First-principles data

AgNiF3 in Pnma; r²SCAN+U; average QTAIM atomic volume of Ag 17.6 Å^3; average QTAIM atomic volume of Ni 8.5 Å^3; average QTAIM atomic volume of F 11.6 Å^3
CsScMnCl6 in P312; MACE-MPA-0 (machine-learned potential); elastic stiffness c11 44.92 GPa; elastic stiffness c12 39.96 GPa; elastic stiffness c13 12.05 GPa; elastic stiffness c33 13.61 GPa; elastic stiffness c44 0.37 GPa
Pu2H3Se in #194; r2SCAN meta-GGA; abs(m_spin) on Pu (SOC) 4.35 Bohr magnetons; total spin moment M_spin with spin–orbit coupling (SOC) 10.68 μB per formula unit
Hf3NiPd2Al3 in P-62m; r2SCAN meta-GGA; ε1 at 633 nm 4.2; ε″(633 nm) 26
Pt(111)/Mo2C(101) stack; r²SCAN+rVV10; vertical distance across the interface 1.97 Å
Cmcm Sr2Ta2O7(010)/Pnma LaCrO3(100) heterojunction; r²SCAN+rVV10 with HSE06 band edges; VBM of the film relative to the substrate -1.78 eV; CBM of the film relative to the substrate -1.83 eV
Li4Ca3Si2N6 in #12; r²SCAN + spin-orbit coupling; VB spin splitting 0.00 meV; VB spin-splitting coefficient α 0.00 eV Å; spin splitting ΔCB 0.00 meV; CB spin-splitting coefficient α 0.00 eV Å
Pb2SnF8 in #12; r2SCAN meta-GGA; E_hull 0.0 meV/atom; energy of cohesion 4.11 eV per atom; calculated density 6.20 g/cc; formation enthalpy with spin-orbit coupling -2.590 eV per atom
Cs2RbMg2Br7 in #139; r²SCAN+rVV10; valence-band separation Ev1 − Ev2 0.00 eV
Hf2Cu3Ag in #99; r2SCAN meta-GGA; total spin moment M_spin with spin–orbit coupling (SOC) 0.17 μB per formula unit
Co3NiSi8 in Pm-3m; r2SCAN meta-GGA; ratio of the second-largest to the largest principal plasma energy 1; solar absorptance of a flat surface 45 %; visible light transmittance of a film 10 nm thick 52 %; LSPR quality factor −ε′/ε″ (λ = 633 nm) 0.00; R at 633 nm 23 %; absolute reflectance anisotropy between polarizations at 633 nm 0 points
Na2MgSi in #194; r²SCAN shifted to the HSE06 gap; static refractive index n(0) 3.75; high-frequency dielectric constant 14.0; refractive index at 589 nm 3.92; optical birefringence (λ → ∞) 0.518; Δn(589 nm) 0.291; absorption threshold for vertical transitions at α = 1 μm⁻¹ 0.74 eV
Al3PSb2 in P3m1; DFT (PBEsol); atomic volume 26.1 Å³/atom
LaRu2Al2B(101) surface in #123, terminated by half a layer of RuB, with Al beneath; r2SCAN meta-GGA; specific surface energy 2.04 J/m^2
PbSiAs2 in #122; DFT (PBEsol) (remark: doubtful: the cell is unstable against strain in DFT); elastic stiffness c11 112.1 GPa; elastic stiffness c12 61.94 GPa; elastic stiffness c13 38.94 GPa; elastic stiffness c33 41.91 GPa; elastic stiffness c44 14.33 GPa
LiLa4AuO8 in Cmmm, holes; HSE06 + spin-orbit coupling (remark: The holes are so heavy that they may hop rather than move in bands, which the calculation assumes); Seebeck coefficient at 600 K and a carrier concentration of 1e+18 cm⁻³ 810 μV/K; Seebeck coefficient at 600 K and a carrier concentration of 1e+19 cm⁻³ 612 μV/K; Seebeck coefficient at 600 K and a carrier concentration of 1e+20 cm⁻³ 414 μV/K; Seebeck coefficient at 600 K and a carrier concentration of 1e+21 cm⁻³ 218 μV/K